Computed values

DFT-HSE06 gives the (101) surface of tetragonal FeAuZn (P4/nmm, No. 129) (11.3 Å film) a net magnetic moment μ of 0.99 μB/atom.